DFT results

## scandium(III) selenide (Sc2Se3) (Fddd)
r2SCAN results
remark: without LO-TO splitting
highest-frequency Γ mode without LO–TO splitting: 299 1/cm

## GaC4N2H4Cl3 (C2/c)
r²SCAN+rVV10 results
remark: without LO-TO splitting
highest-frequency Γ mode without LO–TO splitting: 3207 1/cm

## YGaGe (P3m1)
SevenNet-l3i5 (machine-learned potential) results
remark: without LO-TO splitting
highest-frequency Γ mode without LO–TO splitting: 228 1/cm

## LiYSe2 (P4/mmm)
PBEsol results
remark: without LO-TO splitting
highest-frequency Γ mode without LO–TO splitting: 248 1/cm